{"compound": "Al3Co2Ti3", "space_group": "P-62m", "method": "r²SCAN", "elastic constant (C11) [GPa]": 257, "elastic constant (C12) [GPa]": 91.5, "elastic constant (C13) [GPa]": 80.7, "elastic constant (C33) [GPa]": 224, "elastic constant (C44) [GPa]": 89.7}
{"compound": "NpB12H12", "space_group": "P1", "method": "r²SCAN", "electrons per atom (filled shells, Np 6d)": 1.2, "band centre from the valence band top (filled shells, Np 6d) [eV]": -7.37, "electrons per atom (filled shells, Np 5f)": 4.7, "band centre from the valence band top (filled shells, Np 5f) [eV]": -0.99, "electrons per atom (filled shells, B 2p)": 2.3, "band centre from the valence band top (filled shells, B 2p) [eV]": -7.50}
{"compound": "O14P4Rh2Sr", "space_group": "P-1", "method": "r2SCAN + SOC", "undoped Seebeck coefficient (900 K) [μV/K]": -651}
{"compound": "BaClF2Li", "space_group": "Cmcm", "method": "r²SCAN", "field gradient Vzz (F) [×10²¹ V/m²]": 0.92, "field gradient's asymmetry (F)": 0.25}
{"compound": "CuIn3Mg", "space_group": "P2_1/c", "method": "r²SCAN", "mean Bader basin volume (Mg) [Å³]": 6.7, "mean Bader basin volume (Cu) [Å³]": 19.6, "mean Bader basin volume (In) [Å³]": 26.2}
{"compound": "CuGa2Rh3", "space_group": "P-3m1", "method": "r²SCAN", "quadrupole coupling size (Ga) [MHz]": 5.18, "highest NQR line (Ga) [MHz]": 2.59}
{"compound": "Nb3Al2", "space_group": "P4/mbm", "method": "r²SCAN", "electrons per atom (filled shells, Nb 4d)": 4.3, "band centre from the Fermi level (filled shells, Nb 4d) [eV]": -1.74, "electrons per atom (filled shells, Al 3p)": 2.2, "band centre from the Fermi level (filled shells, Al 3p) [eV]": -2.52}
{"compound": "SrMnF4", "space_group": "I41/a", "system": "(112) surface, ending in F over 2 F", "method": "r2SCAN+U", "calculated gap at face [eV]": 4.29}
{"compound": "BaZrSe3", "space_group": "Pnma", "method": "r2SCAN+rVV10", "electron effective mass [electron masses]": 0.37}
{"compound": "Mg2Cu2Zn", "space_group": "Immm", "method": "r²SCAN", "mean Bader basin volume (Mg) [Å³]": 6.7, "mean Bader basin volume (Cu) [Å³]": 23.0, "mean Bader basin volume (Zn) [Å³]": 20.2}
{"compound": "MgTm(110) surface", "space_group": "Pm-3m", "system": "5.4 Å film", "method": "LDA", "density of states within about 0.2 eV of the Fermi level [states/eV per atom]": 8.671, "spin polarisation near the Fermi level [%]": -91.88, "largest spin moment on one atom [μB]": 1.160}
{"compound": "O4Se3Sm4", "space_group": "Amm2", "system": "at 300 K", "method": "r²SCAN", "lattice thermal conductivity (a) [W/(m K)]": 5.5, "lattice thermal conductivity (b) [W/(m K)]": 6.9, "lattice thermal conductivity (c) [W/(m K)]": 2.8}